Compound & Symmetry & Method & Result \\
\hline
Mg$_{4}$O$_{16}$ThTi$_{5}$ & Cm & r2SCANh & volume of the unit cell 596.4 Å³; number of atoms in the cell 52 \\
Ni2ZnAs2 & P3m1 & r2SCAN+rVV10 & volume of the conventional unit cell 71.05 Å³; number of formula units Z 1; volume per atom 14.21 Å³ \\
MoO$_{3}$Sn & P2$_{1}$/c & r2SCAN+rVV10 & cell volume (Z = 4) 285.0 Å³; volume per atom 14.25 Å³ \\
Al$_{3}$Cd$_{2}$GaSe$_{8}$ & C2 & r2SCAN & unit cell volume 729.3 Å³; number of atoms in the cell 28; volume per atom 26.05 Å³ \\